Compound, Space group, Functional, Volume of the unit cell (12 atoms) [Å³], Volume per atom [Å³]
HfAu₄Hg, C2/m, HSE06, 225.9, 18.83